Computed values

Al₆SbAs₅ [Cm, no. 8]
functional: DFT (PBEsol)
volume of the unit cell (Z = 2): 590.6 Å³

Sn₆Fe₆Zr [P6/mmm, no. 191]
functional: DFT (r2SCAN)
volume of the unit cell (Z = 1): 222.4 Å³

Al₄Ag₂PtIr [P4mm, no. 99]
functional: SevenNet-l3i5 (machine-learned potential)
volume of the unit cell (Z = 1): 124.4 Å³

Hg₅SSeTe₃ [R3m, no. 160]
functional: DFT (r2SCAN)
volume of the unit cell (hexagonal axes): 970.8 Å³
number of formula units Z: 3
volume per atom: 32.36 Å³